{"formula": "CaZnTi2O6", "sg": "C2/c", "xc": "r2SCAN", "magnitude of CQ(Zn) [MHz]": 18.0, "highest ν_NQR(Zn) [MHz]": 5.40, "zz component of the Ti electric-field-gradient tensor in its principal axis system [×10²¹ V/m²]": -2.53, "asymmetry parameter of the electric field gradient at Ti": 0.24, "magnitude of CQ(Ti) [MHz]": 15.1, "highest ν_NQR(Ti) [MHz]": 3.22}